formula & symmetry & theory & remark & result \\
\hline
AgAlTe$_2$ & P$\bar{4}$m2 & DFT (PBEsol) & - & volume of the unit cell (4 atoms) 119.8 Å³ \\
Ta$_2$Ni$_2$AlIn & P$\bar{4}$m2 & DFT (r2SCAN) & - & volume of the conventional unit cell (6 atoms) 99.71 Å³ \\
VWSe$_3$Te & P3m1 & DFT (LDA) & - & unit cell volume 122.1 Å³; number of atoms in the cell 6 \\
AlCo$_2$ & Fd$\bar{3}$m & PET-OMat-S (machine-learned potential) & - & unit cell volume 292.2 Å³; number of formula units Z 8; volume per atom 12.18 Å³ \\
B4 ZnO & - & PET-OMAD-S (machine-learned potential) & - & unit cell volume (Z = 2) 47.24 Å³; volume per atom 11.81 Å³ \\
Ni$_7$CuSb$_2$ & C2/m & DFT (r2SCAN) & - & conventional cell volume 245.0 Å³; number of formula units Z 2 \\
Ta$_3$TiMo$_2$Pt$_2$ & I4mm & DFT (PBEsol) & - & cell volume V 257.8 Å³; number of formula units Z 2 \\
V$_4$W$_3$Al & Im$\bar{3}$m & DFT (r2SCAN) & - & unit cell volume 229.6 Å³; number of formula units Z 2 \\
V$_4$Cd$_2$C$_3$ & P$\bar{3}$m1 & DFT (r2SCAN) & - & unit cell volume (9 atoms) 108.1 Å³ \\
CdCl2-type CoCl2 & R-3m & rev-vdW-DF2 & - & unit cell volume (hexagonal axes, 9 atoms) 179.4 Å³ \\
Ga$_3$B$_2$NAs$_4$ & R3m & DFT (r2SCAN) & - & unit cell volume (hexagonal axes) 499.9 Å³; number of formula units Z 3 \\
NaPb$_2$BiSe$_2$S$_2$ & R$\bar{3}$m & r²SCAN+rVV10 & - & unit-cell volume (hexagonal axes) 639.4 Å³; number of atoms in the cell 24 \\
Mo$_4$Pt$_3$Rh & Cmm2 & PET-OMat-S (machine-learned potential) & - & cell volume 243.0 Å³; number of formula units Z 2 \\
InO & Pbca & DFT (r2SCAN) & - & volume of the conventional unit cell 312.3 Å³; number of atoms in the cell 16 \\
Ti5Mo4Co & P4/mmm & DFT (r2SCAN) & - & unit cell volume 152.3 Å³; number of formula units Z 1 \\
SnSi$_2$O$_6$ & C2 & DFT (PBEsol) & - & unit cell volume 253.5 Å³; number of formula units Z 2 \\
Cs2CaMgI2Br4 & No. 139 & MACE-MPA-0+D3(BJ) (machine-learned potential) & - & unit cell volume (Z = 2) 734.0 Å³; volume per atom 36.70 Å³ \\
Sr$_3$Ca$_3$IrPt$_2$ & P$\bar{6}$ & DFT (r2SCAN) & - & volume of the unit cell 247.6 Å³; number of formula units Z 1 \\
Ca$_2$AsF & P$\bar{3}$m1 & PBE+D3(BJ) & - & volume of the conventional unit cell (Z = 1) 93.52 Å³ \\
MoN & R3m & r²SCAN+SOC & - & volume of the conventional unit cell (hexagonal axes) 119.8 Å³; number of atoms in the cell 12; volume per atom 9.986 Å³ \\
Ca$_2$CdP$_2$ & P3m1 & DFT (PBEsol) & - & volume of the unit cell 117.2 Å³; number of formula units Z 1 \\
Ca12Mg2Cu5 & Imm2 & DFT (r2SCAN) & - & conventional cell volume (Z = 2) 1162 Å³ \\
SrHfI$_2$ & P$\bar{3}$m1 & PET-MAD-S 1.6 (machine-learned potential) & - & volume of the unit cell 118.5 Å³; number of atoms in the cell 4 \\
Mn$_3$Co & Pm$\bar{3}$m & DFT (r2SCAN) & doubtful: a missing or small moment may come from starting with too little spin, or none & cell volume 41.04 Å³; number of atoms in the cell 4; volume per atom 10.26 Å³ \\
KY(TeO$_3$)$_2$ & Pnma & r²SCANh & - & cell volume V (Z = 4) 701.2 Å³; volume per atom 17.53 Å³ \\
CaSiO$_2$S & P4mm & LAK & - & volume of the unit cell 67.73 Å³; number of formula units Z 1 \\
Ba$_3$CaAg$_4$Se$_2$Te$_2$F$_4$ & I4mm & SevenNet-l3i5 (machine-learned potential) & - & conventional cell volume 757.3 Å³; number of formula units Z 2; volume per atom 23.67 Å³ \\
KGe$_5$As$_5$P$_2$ & C2/m & r²SCAN+rVV10 & - & conventional cell volume (52 atoms) 1250 Å³; volume per atom 24.04 Å³ \\
Sc$_2$ZrCo$_3$ & P4/mmm & DFT (PBEsol) & - & cell volume V (6 atoms) 90.05 Å³ \\
Ca$_2$La$_4$Ni$_3$N$_6$ & Immm & DFT (r2SCAN) & - & unit-cell volume (Z = 2) 497.7 Å³ \\
TaIrZn$_2$ & Pmmn & DFT (r2SCAN) & - & volume of the conventional unit cell (Z = 2) 122.2 Å³ \\
AgGaB$_4$C$_4$ & P2/m & DFT (PBE) & - & unit cell volume 106.0 Å³; number of formula units Z 1 \\